Calculated properties

Fm-3m SrF2(111) on R3m InSe(0001) was studied in r²SCAN+rVV10, where its work of separation (WoS) equals 0.302 J/m2, its shortest interatomic distance across the interface equals 3.47 Å and its dipole potential step across the interface equals -0.000355 eV.
Within r²SCAN+rVV10, Co(0001) on SrO-ended SrTiO3(001) (cubic perovskite structure) (remark: this method failed a lab check: a work of adhesion's change between two substrates) is found to have an interfacial cleavage energy of 0.980 J/m2, an effective work of adhesion min(W_sep, 2γ_metal) of 0.975 J/m2 and a Young's contact angle of 128 °.
Within r²SCAN+rVV10, a tetragonal TaTe₄ (100)/cubic Au (110) junction is found to have a work of separation (WoS) of 1.04 J/m2, a shortest interatomic distance across the interface of 2.62 Å and a Φ(TaTe₄) − Φ(Au) of -0.462 eV.
Within r²SCAN+rVV10, I41/amd Mo2N(100) on F-43m ZnS(110) (remark: this method failed a lab check: work of separation) is found to have a work of separation (WoS) of 1.35 J/m2.
Within r²SCAN+rVV10, a cubic Ge (111)/cubic Mg₂Si (111) junction is found to have a work of separation (WoS) of 1.22 J/m2, a shortest interatomic distance across the interface of 2.61 Å and a dipole potential step across the interface of 1.85 eV.
Within r²SCAN+rVV10, I-43m Pd16S7(110) on Cmcm TaB(001) is found to have a work of separation (WoS) of 3.89 J/m2, a shortest interatomic distance across the interface of 2.07 Å and a Φ(Pd₁₆S₇) − Φ(TaB) of 1.27 eV.
Within r²SCAN+rVV10, Fm-3m Au(111) on I4/mcm CuAl2(110) is found to have a work of separation (WoS) of 2.64 J/m2, a shortest interatomic distance across the interface of 2.57 Å and a Φ(Au) − Φ(CuAl₂) of 0.967 eV.
a cubic Ta₃Al₂C (100)/cubic NdN (100) junction was studied in r²SCAN+rVV10 (remark: this method failed a lab check: work of separation), where its work of separation (WoS) equals 2.67 J/m2.